bcc Mg by AM05 → unit cell volume (2 atoms) 44.87 Å³